Formula, Symmetry, Method, Result
AlRu, "I41/amd, #141", DFT (PBEsol), volume of the unit cell (8 atoms) 109.2 Å³
Ga2NiY, "Cmcm, #63", r2SCAN meta-GGA, volume of the conventional unit cell (Z = 4) 274.1 Å³
VTi2Si3, "Amm2, #38", mBEEF, volume of the unit cell 165.3 Å³; number of formula units Z 2
Cu2Pd5Sb, "I4/mmm, #139", r2SCAN meta-GGA, unit cell volume (16 atoms) 234.7 Å³; volume per atom 14.67 Å³
Y3ZrSn2, P-4m2, PET-OMAD-S (machine-learned potential), unit cell volume 159.1 Å³; number of atoms in the cell 6
SnPt4Ge3Se4, "P1, #1", HSE06 hybrid DFT, unit cell volume 226.8 Å³; number of formula units Z 1; volume per atom 18.90 Å³
In5S4, "Pa-3, #205", r2SCAN+rVV10, unit cell volume 1925 Å³; number of atoms in the cell 72
CoY2Ge3, "Cm, #8", N12, unit cell volume 218.0 Å³; number of atoms in the cell 12
Al2LuSi2, "P-3m1, #164", mBEEF, conventional cell volume (5 atoms) 95.57 Å³
ordered Cs0.5Li0.5Te, "I4/mcm, #140", r2SCAN meta-GGA, cell volume V (16 atoms) 639.8 Å³; volume per atom 39.99 Å³
ordered KSbS0.5Se1.5, "P1, #1", r2SCAN meta-GGA, cell volume (8 atoms) 261.7 Å³
Sn2Y, "Fddd, #70", HISS, unit cell volume (24 atoms) 678.9 Å³